{"compound": "Au2In3PtSc2Y", "space_group": "Amm2", "method": "r2SCAN meta-GGA", "elastic constant (C44) [GPa]": 50.0, "elastic constant (C55) [GPa]": 68.4, "elastic constant (C66) [GPa]": 59.1}